Task: estimate the r²SCAN+rVV10 result for NpLa2Rb3Te6 (C2/m, #12).
Answer: effective mass of holes at 6° to the a-axis 0.98 m_0, b-axis hole effective mass 1.7 m_0 and hole effective mass at 6 degrees from the direction perpendicular to the ab plane 4.7 m_0

Task: estimate the r²SCAN+rVV10 result for RuCaNa2Cl8 (P2/m, #10).
Answer: m*h,a 16 m_0

Task: estimate the r²SCAN+U+rVV10 result for WRb2Br2Cl4 (I4/mmm, #139).
Answer: m* of holes parallel to the (001) plane 7.8 m_0 and hole eff. mass (c direction) 6.6 m_0

Q: What does r²SCAN+U give for Mn2Ca3O7 (I4/mmm, #139)?
A: The m* of holes parallel to the (001) plane is 2.5 m_0 and the hole eff. mass (c direction) is 1.1 m_0.